DFT results

crystal  symmetry  theory  result
VCoB3  Cmcm  r2SCAN meta-GGA  conventional cell volume 154.0 Å³; number of formula units Z 4
tetragonal scheelite bismuth vanadate  -  DFT (PBEsol)  conventional cell volume 302.3 Å³; number of formula units Z 4; volume per atom 12.60 Å³
Ga2InAlAs4  P3m1  DFT (PBEsol)  conventional cell volume 193.0 Å³; number of formula units Z 1
BaAgGa3  I4mm  PET-OMat-S (machine-learned potential)  conventional cell volume (10 atoms) 238.9 Å³
beta-PdCu  -  PET-MAD-S 1.6 (machine-learned potential)  conventional cell volume 26.49 Å³; number of formula units Z 1; volume per atom 13.24 Å³
LaPdIrGe2  I-4m2  HSE06 hybrid DFT  conventional cell volume (10 atoms) 189.5 Å³; volume per atom 18.95 Å³
scheelite-type PbWO4  I41/a  LAK  conventional cell volume (Z = 4) 368.9 Å³; volume per atom 15.37 Å³
Pb2SiGe2  Cm  r2SCAN meta-GGA  conventional cell volume (20 atoms) 575.0 Å³
Hf3ZrNb2N6  P-6m2  DFT (PBEsol)  conventional cell volume 133.5 Å³; number of formula units Z 1; volume per atom 11.12 Å³
Nb4NiP  P4/mcc  r2SCAN+rVV10  conventional cell volume 185.9 Å³; number of atoms in the cell 12
AuInPd2  P4/mmm  PET-OMat-S (machine-learned potential)  conventional cell volume 69.16 Å³; number of formula units Z 1; volume per atom 17.29 Å³
HfNbC  Pmn21  optB86b-vdW  conventional cell volume 90.57 Å³; number of formula units Z 2
La31V  P4/mmm  r2SCAN meta-GGA  conventional cell volume (Z = 1) 1186 Å³; volume per atom 37.05 Å³
Ca2Pd6Ga  C2/m  r2SCAN meta-GGA  conventional cell volume (Z = 2) 324.8 Å³; volume per atom 18.05 Å³
Hf2CAs  P63/mmc  DFT-LDA  conventional cell volume (8 atoms) 121.2 Å³
red lead (Pb3O4)  Pbam  optB88-vdW  conventional cell volume 246.8 Å³; number of atoms in the cell 14